DFT results

HSE06+SOC predicts that electrons in alpha-Bi2O3 (P21/c) has a Seebeck coefficient α for a doping density of 1e+18/cm³ at 600 K of -647 μV/K, a Seebeck coefficient α for a doping density of 1e+19/cm³ at 600 K of -449 μV/K, a Seebeck coefficient α for a doping density of 1e+20/cm³ at 600 K of -260 μV/K and a Seebeck coefficient α for a doping density of 1e+21/cm³ at 600 K of -100 μV/K.

HSE06+SOC gives free holes in KAuCl₄ (P2₁/c, No. 14) a Seebeck coefficient α for a doping density of 1e+18/cm³ at 600 K of 728 μV/K, a Seebeck coefficient α for a doping density of 1e+19/cm³ at 600 K of 530 μV/K, a Seebeck coefficient α for a doping density of 1e+20/cm³ at 600 K of 332 μV/K and a Seebeck coefficient α for a doping density of 1e+21/cm³ at 600 K of 136 μV/K.

r²SCAN+SOC predicts that free holes in antiferroelectric NaCN has a Seebeck coefficient α for a doping density of 1e+18/cm³ at 600 K of 774 μV/K, a Seebeck coefficient α for a doping density of 1e+19/cm³ at 600 K of 576 μV/K, a Seebeck coefficient α for a doping density of 1e+20/cm³ at 600 K of 378 μV/K and a Seebeck coefficient α for a doping density of 1e+21/cm³ at 600 K of 188 μV/K.

r²SCAN+SOC predicts that n-type carriers in KYSiS₄ (P2₁, No. 4) has a Seebeck coefficient α for a doping density of 1e+18/cm³ at 600 K of -648 μV/K, a Seebeck coefficient α for a doping density of 1e+19/cm³ at 600 K of -449 μV/K, a Seebeck coefficient α for a doping density of 1e+20/cm³ at 600 K of -252 μV/K and a Seebeck coefficient α for a doping density of 1e+21/cm³ at 600 K of -69 μV/K.

r²SCAN+SOC gives free holes in RhSiTe (P2₁/c, No. 14) (remark: The undoped crystal's own electrons and holes change the coefficient by 10 μV/K or more up to 10¹⁸ per cm³ at 600 K and up to 10¹⁹ at 900 K, and the second set's often at heavier doping and lower temperature too. Those values hang on the gap, and on giving electrons and holes the same relaxation time. r2SCAN usually makes a gap too narrow. HSE06 gives these bands a gap of 0.95 eV) a Seebeck coefficient α for a doping density of 1e+18/cm³ at 600 K of 624 μV/K, a Seebeck coefficient α for a doping density of 1e+19/cm³ at 600 K of 461 μV/K, a Seebeck coefficient α for a doping density of 1e+20/cm³ at 600 K of 270 μV/K and a Seebeck coefficient α for a doping density of 1e+21/cm³ at 600 K of 110 μV/K.

r²SCAN+SOC gives n-type carriers in Ca₄MgSi₂N₆ (Fddd, No. 70) a Seebeck coefficient α for a doping density of 1e+18/cm³ at 600 K of -624 μV/K, a Seebeck coefficient α for a doping density of 1e+19/cm³ at 600 K of -428 μV/K, a Seebeck coefficient α for a doping density of 1e+20/cm³ at 600 K of -246 μV/K and a Seebeck coefficient α for a doping density of 1e+21/cm³ at 600 K of -95 μV/K.

r²SCAN+SOC gives n-type carriers in Ag₂In₂SiSe₆ (Cc, No. 9) a Seebeck coefficient α for a doping density of 1e+18/cm³ at 600 K of -357 μV/K, a Seebeck coefficient α for a doping density of 1e+19/cm³ at 600 K of -175 μV/K and a Seebeck coefficient α for a doping density of 1e+20/cm³ at 600 K of -57 μV/K.

r²SCAN+SOC predicts that free holes in ordered InAs₀.₇₅P₀.₂₅ (Pmm2, No. 25) (remark: The undoped crystal's own electrons and holes change the coefficient by 10 μV/K or more up to 10¹⁸ per cm³ at 600 K and up to 10¹⁹ at 900 K, and the second set's often at heavier doping and lower temperature too. Those values, of which some even have their sign reversed, hang on the gap, and on giving electrons and holes the same relaxation time. r2SCAN usually makes a gap too narrow. HSE06 gives these bands a gap of 0.59 eV) has a Seebeck coefficient α for a doping density of 1e+19/cm³ at 600 K of 364 μV/K, a Seebeck coefficient α for a doping density of 1e+20/cm³ at 600 K of 196 μV/K and a Seebeck coefficient α for a doping density of 1e+21/cm³ at 600 K of 77 μV/K.

HSE06+SOC gives n-type carriers in 6H-CdI₂ (P3̄m1, No. 164) a Seebeck coefficient α for a doping density of 1e+18/cm³ at 600 K of -603 μV/K, a Seebeck coefficient α for a doping density of 1e+19/cm³ at 600 K of -406 μV/K, a Seebeck coefficient α for a doping density of 1e+20/cm³ at 600 K of -213 μV/K and a Seebeck coefficient α for a doping density of 1e+21/cm³ at 600 K of -70 μV/K.

r²SCAN+SOC gives electrons in InAlTe2 (I4/mcm) (remark: The undoped crystal's own electrons and holes change the coefficient by 10 μV/K or more up to 10¹⁹ per cm³ at 300 K, up to 10¹⁹ at 600 K and up to 10²⁰ at 900 K, and the second set's often at heavier doping and lower temperature too. Those values, of which some even have their sign reversed, hang on the gap, and on giving electrons and holes the same relaxation time. r2SCAN usually makes a gap too narrow. HSE06 gives these bands a gap of 0.18 eV) a Seebeck coefficient α for a doping density of 1e+18/cm³ at 600 K of 32 μV/K, a Seebeck coefficient α for a doping density of 1e+19/cm³ at 600 K of -29 μV/K and a Seebeck coefficient α for a doping density of 1e+20/cm³ at 600 K of -126 μV/K.

HSE06+SOC predicts that free holes in Li₂BaCd₂Ge₂ (R3̄m, No. 166) has a Seebeck coefficient α for a doping density of 1e+18/cm³ at 600 K of -19 μV/K, a Seebeck coefficient α for a doping density of 1e+19/cm³ at 600 K of -19 μV/K and a Seebeck coefficient α for a doping density of 1e+20/cm³ at 600 K of -18 μV/K.

r²SCAN+SOC predicts that n-type carriers in TlAgI₂ (I4/mcm, No. 140) has a Seebeck coefficient α for a doping density of 1e+18/cm³ at 600 K of -508 μV/K, a Seebeck coefficient α for a doping density of 1e+19/cm³ at 600 K of -312 μV/K and a Seebeck coefficient α for a doping density of 1e+20/cm³ at 600 K of -136 μV/K.

r²SCAN+SOC gives n-type carriers in monoclinic GeAs (C2/m, No. 12) (remark: The undoped crystal's own electrons and holes change the coefficient by 10 μV/K or more up to 10¹⁹ per cm³ at 900 K, and the second set's often at heavier doping and lower temperature too. Those values hang on the gap, and on giving electrons and holes the same relaxation time. r2SCAN usually makes a gap too narrow. HSE06 gives these bands a gap of 0.93 eV) a Seebeck coefficient α for a doping density of 1e+18/cm³ at 600 K of -573 μV/K, a Seebeck coefficient α for a doping density of 1e+19/cm³ at 600 K of -388 μV/K, a Seebeck coefficient α for a doping density of 1e+20/cm³ at 600 K of -227 μV/K and a Seebeck coefficient α for a doping density of 1e+21/cm³ at 600 K of -96 μV/K.

r²SCAN+SOC gives n-type carriers in Sr₆YAl(BO₃)₆ (R3̄, No. 148) a Seebeck coefficient α for a doping density of 1e+18/cm³ at 600 K of -500 μV/K, a Seebeck coefficient α for a doping density of 1e+19/cm³ at 600 K of -305 μV/K, a Seebeck coefficient α for a doping density of 1e+20/cm³ at 600 K of -129 μV/K and a Seebeck coefficient α for a doping density of 1e+21/cm³ at 600 K of -27 μV/K.

HSE06+SOC predicts that free holes in BeSe (P4₂/mnm, No. 136) has a Seebeck coefficient α for a doping density of 1e+18/cm³ at 600 K of 595 μV/K, a Seebeck coefficient α for a doping density of 1e+19/cm³ at 600 K of 399 μV/K, a Seebeck coefficient α for a doping density of 1e+20/cm³ at 600 K of 215 μV/K and a Seebeck coefficient α for a doping density of 1e+21/cm³ at 600 K of 81 μV/K.

HSE06+SOC predicts that n-type carriers in ordered Cd₀.₇₅Zn₀.₂₅O (Cmmm, No. 65) has a Seebeck coefficient α for a doping density of 1e+18/cm³ at 600 K of -366 μV/K, a Seebeck coefficient α for a doping density of 1e+19/cm³ at 600 K of -180 μV/K and a Seebeck coefficient α for a doping density of 1e+20/cm³ at 600 K of -55 μV/K.